compound & space group & theory & result \\
\hline
SnCuZr & P63mc & DFT-r2SCAN & unit cell volume (6 atoms) 112.6 Å³ \\
Ti4Pt4In2BiSb & I-4 & r2SCAN+SOC & unit cell volume 482.1 Å³; number of formula units Z 2 \\
VTlF3 & P63/mmc & r2SCAN+rVV10 & unit cell volume 156.3 Å³; number of formula units Z 2 \\
Ti5Hf7Sb4As2 & Immm & DFT-r2SCAN & unit cell volume (Z = 2) 700.2 Å³ \\
BiRhY2 & P21/m & r2SCAN+rVV10 & unit cell volume (8 atoms) 201.4 Å³ \\
NbZrHf2O8 & Pmm2 & PET-OMat-S (machine-learned potential) & unit cell volume 135.0 Å³; number of formula units Z 1 \\
SrAu3Zn2 & P6/mmm & DFT-r2SCAN & unit cell volume (Z = 1) 120.9 Å³; volume per atom 20.15 Å³ \\
Y2SeH4 & R-3m & vdW-DF-C09 & unit cell volume (hexagonal axes) 257.2 Å³; number of formula units Z 3 \\
Ti3SiO8 & P-421m & r2SCAN+U & unit cell volume (Z = 2) 234.0 Å³ \\
Al2Ga2Zn4CaLi & C222 & DFT-HSE06 & unit cell volume (20 atoms) 374.5 Å³ \\
ordered Ga0.25Al0.75N & Pmm2 & MACE-MPA-0 (machine-learned potential) & unit cell volume (8 atoms) 82.13 Å³; volume per atom 10.27 Å³ \\
BaCo2RuO5 & P1 & r2SCAN+U & unit cell volume (18 atoms) 234.9 Å³; volume per atom 13.05 Å³ \\
ErTiP & P4/nmm & DFT-r2SCAN & unit cell volume (6 atoms) 110.0 Å³; volume per atom 18.34 Å³ \\
WSe3 & Im-3 & DFT-r2SCAN & unit cell volume (32 atoms) 716.3 Å³ \\
Ti2MgO5 & Cmcm & DFT-r2SCAN & unit cell volume (32 atoms) 419.2 Å³ \\
Al4In2LuY & P4/mmm & DFT-PBEsol & unit cell volume (Z = 1) 159.8 Å³ \\